When orthorhombic Rh2Sr3 [Cmmm] is calculated with DFT-r2SCAN, the DOS at E_F is 0.61 per eV per atom.
We ran DFT-r2SCAN on orthorhombic Ga3ZnCa4 [Pmm2] and found that its DOS at E_F is 0.52 per eV per atom.
We ran DFT-r2SCAN on YNi4In6 [I-42m] and found that its DOS at E_F is 0.28 per eV per atom.
We ran DFT-r2SCAN on monoclinic Sn2Zn4Sr3 [C2/m] and found that its DOS at E_F is 0.37 per eV per atom.
When monoclinic Bi5In5Ca2 [C2/m] is calculated with r2SCAN+rVV10, the DOS at E_F is 0.29 per eV per atom.
When cubic Ni6Y12P [Im-3] is calculated with DFT-r2SCAN, the DOS at E_F is 1.00 per eV per atom.
We ran DFT-r2SCAN on hexagonal Ti4SiAsN2 [P-6m2] and found that its DOS at E_F is 0.43 per eV per atom.
We ran DFT-r2SCAN on SnGeS2 [Pmm2] and found that its DOS at E_F is 0.022 per eV per atom.